DFT results

## NbPdSe5 in Cmcm, no. 63
r2SCAN+rVV10 results
interband contribution to ε_2 at 3 eV: 8.8
interband contribution to ε_2 at 5 eV: 7.5

## Pd2AgAu5 in Pbam, no. 55
r2SCAN meta-GGA results
interband contribution to ε_2 at 3 eV: 12
interband contribution to ε_2 at 5 eV: 4.9

## TiW in Pmmn
r2SCAN meta-GGA results
interband contribution to ε_2 at 0.5 eV: 116
interband contribution to ε_2 at 0.75 eV: 67
interband contribution to ε_2 at 1 eV: 48
interband contribution to ε_2 at 1.25 eV: 28
interband contribution to ε_2 at 1.5 eV: 21
interband contribution to ε_2 at 2 eV: 20

## Sc2RuCu in P4/mmm
r2SCAN meta-GGA results
interband contribution to ε_2 at 3 eV: 10
interband contribution to ε_2 at 5 eV: 8.7